Simulation summary

compound  symmetry  theory  result  measured
monoclinic lithium metaborate (LiBO2)  P2_1/c  r2SCAN+rVV10  D_calc 2.31 g/cc; cohesive energy of the solid 5.98 eV/atom  density 2.18 g/cm³
monoclinic K3Mo2Cl12  P2  r2SCAN+U+rVV10  formation energy per atom -1.5 eV/atom  -